DFT (r2SCAN) predicts that ZrTi<sub>2</sub>Co<sub>9</sub> (R-3m, No. 166) has a μ<sub>0M</sub> of 0.83 T and an electron spin polarisation at ε<sub>F</sub> of -49 %.
DFT (r2SCAN) predicts that LiEuCu2F8 (I422) has a μ<sub>0M</sub> of 0.65 T.
DFT (r2SCAN) predicts that K<sub>2</sub>LiMnH<sub>6</sub> (P-3m1, No. 164) has a μ<sub>0M</sub> of 0.17 T.
r2SCAN+U predicts that CrVO<sub>4</sub> (P2<sub>1</sub>, No. 4) has a μ<sub>0M</sub> of 0.59 T.
DFT (r2SCAN) predicts that MgMnAlS4 (Imma) has a μ<sub>0M</sub> of 0.35 T and an electron spin polarisation at ε<sub>F</sub> of 100 %.
DFT (r2SCAN) predicts that ScMg<sub>2</sub> (P6/mmm, No. 191) has a μ<sub>0M</sub> of 0.094 T and an electron spin polarisation at ε<sub>F</sub> of -3 %.
r2SCAN+U predicts that Lu2CuB4O10 (P21/c) has a μ<sub>0M</sub> of 0.078 T.
DFT (r2SCAN) gives YTa<sub>2</sub>Pd<sub>9</sub> (P4/mmm, No. 123) a μ<sub>0M</sub> of 0.048 T and an electron spin polarisation at ε<sub>F</sub> of 43 %.